DFT results

compound, symmetry, case, theory, remark, result
cubic Rh₆Sc₂B, "Fm3̄m, #225", "neutral Sc vacancy (V_Sc), relative to the pure elements, supercell of 36 atoms", DFT-PBEsol, -, formation enthalpy 5.91 eV
orthorhombic SnZn₂, "Imm2, #44", -, DFT-r2SCAN, -, imaginary part of the interband dielectric function at 3 eV 15; imaginary part of the interband dielectric function at 5 eV 2.7
Y5Pd6In11, Cmmm, -, DFT-r2SCAN, -, average net Bader charge per Y atom 1.68 e; average net Bader charge per Pd atom -1.14 e; average net Bader charge per In atom -0.14 e
Cs4AgI3, Im-3m, -, DFT-r2SCAN, -, K0 11 GPa
Y6C2O2N, C2/m, -, DFT-r2SCAN, -, number of electrons per f.u. not assigned to any atom 0.60
tetragonal HgNa₂SiS₄, "I4̄2m, #121", -, AM05, -, min. optical phonon freq. at Γ (imag. as negative) 38.94 1/cm
cubic SnZnRu₂, "Fm3̄m, #225", -, DFT-r2SCAN, -, small-sphere absorption in water over the 400–700 nm range 17 μm²/μm³; small-sphere absorption in water over the 700–1350 nm range 12 μm²/μm³
HfZr3Fe8, R3m, -, DFT-r2SCAN, -, Hf-projected spin moment magnitude from a calculation with spin-orbit coupling 0.60 μ_B; Zr-projected spin moment magnitude from a calculation with spin-orbit coupling 0.70 μ_B; Fe-projected spin moment magnitude from a calculation with spin-orbit coupling 2.50 μ_B; total spin magnetic moment with spin-orbit coupling 14.42 μB per formula unit
monoclinic Sr₆Te₅, "C2/m, #12", -, r2SCAN+rVV10, -, shortest Sr–Te distance 3.30 Å
Co7(TeO3)4Br6, C2/c, -, r2SCAN+U, -, hole mass along the b-axis 3.0 m0; hole band mass in a direction inclined at 2° to [001] 8.5 m0; hole effective mass at 2° from the a* axis 20 m0
orthorhombic Zn₃Pt₃Pd₂, "Immm, #71", -, DFT-r2SCAN, -, electronic density of states at the Fermi level N(EF) 0.37 per eV per atom
tetragonal Ag₂MgSiSe₄, "I4̄2m, #121", -, HISS+SOC, -, calculated bandgap 2.25 eV
monoclinic ZnIrCa₂O₆, "C2/m, #12", -, DFT (LDA), -, DOS near EF (about ±0.2 eV) 0.716 states/eV per atom; spin polarization near the Fermi level -1.94 %; largest single-site spin moment (m_max) 0.674 μ_B
Zn4Te3S, P-43m, -, DFT-r2SCAN, -, K0 55 GPa
hexagonal NbNaO₂, "P6₃/mmc, #194", -, DFT-HSE06, -, magnetization M 0.00 μB per atom
hexagonal Al₆Cu₄Sr, "P6̄m2, #187", -, DFT-r2SCAN, -, shortest Cu–Al distance 2.47 Å; shortest Sr–Al distance 3.21 Å
tetragonal InAg₄Ca₃, "P4/mmm, #123", -, DFT-r2SCAN, -, Re εr at 633 nm wavelength -11; imaginary dielectric function ε2(633 nm) 9.9
triclinic GaB₄As₃PSb, "P1, #1", at 12 GPa, DFT-r2SCAN, -, calculated Eg (direct) 1.897 eV
Li(110)/MoC(112̄0) interface, -, -, r2SCAN+rVV10, -, separation work 2.42 J m⁻²; shortest nearest-neighbor distance across the interface 2.24 Å; work function difference (Li minus MoC) -1.03 eV
monoclinic VAgF₅, "C2/c, #15", -, DFT-HSE06, -, "calculated smallest direct band-gap energy Eg,dir 2.54 eV"
Sn4S7Te, Pm, -, rVV10, -, formation enthalpy -0.42 eV per atom
tetragonal Zn₅Cu₂Ru, "I4/mmm, #139", -, DFT-r2SCAN, -, hyperbolic window width 0.00 eV; mean imaginary part of the interband dielectric function from 800 to 2500 nm 31
rhombohedral Al₆InP₆As, "R3m, #160", at the lattice parameters of GaAl₆P₆As, revPBE0, -, calculated Eg (direct) 3.657 eV
β-Sr₂SiO₄, "P2₁/c, #14", -, DFT-r2SCAN, -, RMS displacement per Cartesian direction of O atoms at 0 K 6.1 pm; RMS displacement per Cartesian direction of O atoms at 300 K 10.0 pm; RMS displacement per Cartesian direction of Si atoms at 0 K 4.1 pm; RMS displacement per Cartesian direction of Si atoms at 300 K 6.8 pm; RMS displacement per Cartesian direction of Sr atoms at 0 K 4.1 pm; RMS displacement per Cartesian direction of Sr atoms at 300 K 8.7 pm
orthorhombic USr₂S₄, "Pbam, #55", -, DFT-HSE06, -, "calculated smallest direct band-gap energy Eg,dir 2.58 eV"
orthorhombic Pd₅MnMg₂, "Pbam, #55", -, DFT-r2SCAN, -, volume 15.2 Å³ per atom
TiAg6Al5, Cmmm, +0.5% biaxial strain in the (001) plane, DFT-r2SCAN, -, maximum first-shell Al–neighbour separation r_max 2.962 Å; out-of-plane strain normal to (001) -0.753 %
hexagonal TiHfAsP, "P6₃mc, #186", "neutral As vacancy (V_As), relative to the pure elements, supercell of 32 atoms", MACE-MPA-0 (machine-learned potential), -, formation enthalpy 3.21 eV
rhombohedral K₃B₁₂H₁₂I, "R3̄m, #166", -, DFT-r2SCAN, has imaginary modes, minimum phonon frequency (negative if imaginary) -42 1/cm; maximum phonon wavenumber 2606 1/cm
tetragonal Zn₄Rh₅Ge, "P4/mmm, #123", -, DFT-r2SCAN, -, Vzz at the Ge nucleus -2.63 ×10²¹ V/m²; electric field gradient asymmetry η at the germanium nucleus 0.00; Ge quadrupolar coupling magnitude 12.5 MHz; highest NQR transition frequency for Ge 2.08 MHz
orthorhombic Rb₂BiWO₈P, "Ibca, #73", -, r2SCAN shifted to the HSE06 gap, -, optical absorption edge at 1 μm⁻¹ (direct transitions only) 5.47 eV; calculated onset–gap separation (E_onset − E_gap) 0.18 eV; optical absorption edge at 10 μm⁻¹ (direct transitions only) 5.62 eV; α_dir(589 nm) 0.00 per μm; theoretical maximum power conversion efficiency of a 0.5 μm thick solar cell from direct absorption 0.0 %
Y5Ir2Pb, I4/mcm, -, DFT-r2SCAN, -, second-order elastic constant C11 99.3 GPa; second-order elastic constant C12 54.8 GPa; second-order elastic constant C13 52.3 GPa; second-order elastic constant C33 72.6 GPa; second-order elastic constant C44 25.4 GPa; second-order elastic constant C66 26.9 GPa